Simulation summary

- AgGeSiP3 [Cm], T = 300 K: DFT (r2SCAN) cubic force at classical thermal amplitudes (% of harmonic) 17, percent 4-phonon contribution to τ⁻¹ of heat-carrying phonons 11, percentage of lattice thermal conductivity from wave-like tunnelling 1
- MgVIr2 [P4/mmm]: DFT (r2SCAN) principal EFG component Vzz at the Mg site -0.25 ×10²¹ V/m², asymmetry parameter of the electric field gradient at Mg 0.00, magnitude of the Mg quadrupole coupling constant 1.21 MHz, maximum magnesium nuclear quadrupole resonance (NQR) frequency 0.364 MHz, principal EFG component Vzz at the V site 0.05 ×10²¹ V/m², asymmetry parameter of the electric field gradient at V 0.00
- Ga4Ge2TeSe [I-4]: MS-PBEl (remark: doubtful: the gap is so narrow that the bands may be inverted) hole conductivity effective mass (directional harmonic mean) 0.054 m₀
- LiScRhBi [F-43m]: DFT (PBEsol) V/N 17.1 Å3/atom